Simulation summary

At the DD-RSH-CAM level, zincblende beryllium sulfide [F4̄3m] (under biaxial strain of -1% in the (111) plane) shows a calculated smallest direct gap of 7.226 eV.